{"formula": "NbFeNiRu", "sg": "Pmmm, No. 47", "xc": "r2SCAN", "cell volume V [Å³]": 53.40, "number of atoms in the cell": 4}
{"formula": "RuCo4NiPt2", "sg": "R-3m, No. 166", "xc": "PET-OMat-S (machine-learned potential)", "cell volume V (hexagonal axes, 24 atoms) [Å³]": 306.6}
{"formula": "LiCuB2C2", "sg": "Imm2, No. 44", "xc": "PET-OMAD-S (machine-learned potential)", "cell volume V [Å³]": 194.5, "number of atoms in the cell": 24}
{"formula": "BaSr2Nb3O9", "sg": "P4/mmm, No. 123", "xc": "PET-OMat-S (machine-learned potential)", "cell volume V [Å³]": 208.2, "number of atoms in the cell": 15, "volume per atom [Å³]": 13.88}
{"formula": "SnMgS2", "sg": "P4mm, No. 99", "xc": "LDA", "cell volume V [Å³]": 91.36, "number of atoms in the cell": 4}
{"formula": "AcBiCd2O6", "sg": "R3, No. 146", "xc": "r2SCAN", "cell volume V (hexagonal axes, 30 atoms) [Å³]": 457.2}
{"formula": "MgCdHg2Se4", "sg": "P3m1, No. 156", "xc": "PET-OMAD-S (machine-learned potential)", "cell volume V [Å³]": 447.9, "number of formula units Z": 2}
{"formula": "GaAl2Sb3", "sg": "P3m1, No. 156", "xc": "PET-OMAD-S (machine-learned potential)", "cell volume V [Å³]": 173.6, "number of formula units Z": 1, "volume per atom [Å³]": 28.93}
{"formula": "Cu7Ga", "sg": "Fm-3m", "xc": "r2SCAN", "cell volume V (Z = 4) [Å³]": 377.3}
{"formula": "Ti2ZnGa", "sg": "P4/mmm, No. 123", "xc": "AM05", "cell volume V [Å³]": 59.91, "number of formula units Z": 1, "volume per atom [Å³]": 14.98}
{"formula": "fcc Ni", "xc": "PBE", "cell volume V [Å³]": 43.56, "number of atoms in the cell": 4}
{"formula": "HfNiAs2", "sg": "P4/nmm", "xc": "r2SCAN", "cell volume V [Å³]": 127.6, "number of formula units Z": 2}